[r2SCAN meta-GGA] Ni6Cu2Al [P42/mnm]: saturation magnetisation μ_0M_s = 0.24 T, spin polarization at EF = -51 %
[r2SCAN meta-GGA] Co5Ge2 [P63cm]: saturation magnetisation μ_0M_s = 0.91 T, spin polarization at EF = -53 %